First-principles data

rhombohedral ordered Mg0.5Zn0.5Se (R3m, #160), lithium dopant on a magnesium site, in the growth limit that most favours this defect by r²SCAN+rVV10 with HSE06 band edges (remark: further charges may be stable) => formation energy with Fermi level in mid gap 0.23 eV